First-principles data

| compound | space group | theory | quasi-harmonic atomic volume at room temperature (HSE06) [Å³ per atom] | proportion of the positive thermal expansion contribution cancelled by negative-Grüneisen phonons at room temperature in HSE06 [%] |
|---|---|---|---|---|
| orthorhombic AlY2Te | Cmcm, orthorhombic | first-order quasi-harmonic phonons in HSE06 (with r2SCAN's k-mesh correction) | 27.38 | 0.00 |